DFT results

a-La2O3-HfO2 (molar ratio 36.1:63.9) was studied in r²SCAN+rVV10 (remark: a learned potential made the glass; this method failed its lab check; its conductivities tend to be low), where its κ_AF at 600 K equals 0.814 W/m-K.

amorphous Sn70Si30 oxide was studied in r²SCAN+rVV10 (remark: a learned potential made the glass; this method failed its lab check; its conductivities tend to be low), where its κ_AF at 100 K equals 0.379 W/m-K, its κ_AF at 150 K equals 0.494 W/m-K, its κ_AF at 200 K equals 0.570 W/m-K, its κ_AF at 250 K equals 0.622 W/m-K, its κ_AF at 400 K equals 0.707 W/m-K and its κ_AF at 500 K equals 0.734 W/m-K.

a-Se58Sb22Ge20 was studied in r²SCAN+rVV10 (remark: a learned potential made the glass; this method failed its lab check; its conductivities tend to be low), where its κ_AF at 600 K equals 0.161 W/m-K.

Within r²SCAN+rVV10, a-Hf0.88Ba0.12O0.92N0.64 (remark: a learned potential made the glass; this method failed its lab check; its conductivities tend to be low) is found to have a κ_AF at 100 K of 0.371 W/m-K, a κ_AF at 150 K of 0.492 W/m-K, a κ_AF at 200 K of 0.585 W/m-K, a κ_AF at 250 K of 0.654 W/m-K, a κ_AF at 400 K of 0.768 W/m-K and a κ_AF at 500 K of 0.803 W/m-K.

Within r²SCAN+rVV10, amorphous La61Al29Ba10 oxynitride with 31% N (remark: a learned potential made the glass; this method failed its lab check; its conductivities tend to be low) is found to have a κ_AF at 600 K of 0.756 W/m-K.

Within r²SCAN+rVV10, amorphous Hf67Y33 oxynitride with 22% N (remark: a learned potential made the glass; this method failed its lab check; its conductivities tend to be low) is found to have a κ_AF at 100 K of 0.415 W/m-K, a κ_AF at 150 K of 0.563 W/m-K, a κ_AF at 200 K of 0.672 W/m-K, a κ_AF at 250 K of 0.750 W/m-K, a κ_AF at 400 K of 0.873 W/m-K and a κ_AF at 500 K of 0.910 W/m-K.

Within r²SCAN+rVV10, amorphous Ge84Al16 oxide (remark: a learned potential made the glass; this method failed its lab check; its conductivities tend to be low) is found to have a κ_AF at 100 K of 0.380 W/m-K, a κ_AF at 150 K of 0.485 W/m-K, a κ_AF at 200 K of 0.549 W/m-K, a κ_AF at 250 K of 0.592 W/m-K, a κ_AF at 400 K of 0.664 W/m-K and a κ_AF at 500 K of 0.689 W/m-K.

Within r²SCAN+rVV10, a-Te56Ge24In20 (remark: a learned potential made the glass; this method failed its lab check; its conductivities tend to be low) is found to have a κ_AF at 100 K of 0.144 W/m-K, a κ_AF at 150 K of 0.150 W/m-K, a κ_AF at 200 K of 0.153 W/m-K, a κ_AF at 250 K of 0.154 W/m-K, a κ_AF at 400 K of 0.155 W/m-K and a κ_AF at 500 K of 0.156 W/m-K.

Within r²SCAN+rVV10, a-HfO2-Nb2O5-La2O3-SiO2 (molar ratio 57.1:23.8:12.2:6.8) (remark: a learned potential made the glass; this method failed its lab check; its conductivities tend to be low) is found to have a κ_AF at 600 K of 0.880 W/m-K.

Within r²SCAN+rVV10, a-Si0.79Mg0.21O1.39N0.27 (remark: a learned potential made the glass; this method failed its lab check; its conductivities tend to be low) is found to have a κ_AF at 100 K of 0.456 W/m-K, a κ_AF at 150 K of 0.662 W/m-K, a κ_AF at 200 K of 0.809 W/m-K, a κ_AF at 250 K of 0.914 W/m-K, a κ_AF at 400 K of 1.10 W/m-K and a κ_AF at 500 K of 1.16 W/m-K.

Within r²SCAN+rVV10, a-Te40S37Ge18As5 (remark: a learned potential made the glass; the alloy has partly unmixed; this method failed its lab check; its conductivities tend to be low) is found to have a κ_AF at 100 K of 0.119 W/m-K, a κ_AF at 150 K of 0.126 W/m-K, a κ_AF at 200 K of 0.130 W/m-K, a κ_AF at 250 K of 0.132 W/m-K, a κ_AF at 400 K of 0.135 W/m-K and a κ_AF at 500 K of 0.135 W/m-K.

Within r²SCAN+rVV10, a-Se52As29Ge10In9 (remark: a learned potential made the glass; this method failed its lab check; its conductivities tend to be low) is found to have a κ_AF at 100 K of 0.139 W/m-K, a κ_AF at 150 K of 0.148 W/m-K, a κ_AF at 200 K of 0.152 W/m-K, a κ_AF at 250 K of 0.153 W/m-K, a κ_AF at 400 K of 0.156 W/m-K and a κ_AF at 500 K of 0.156 W/m-K.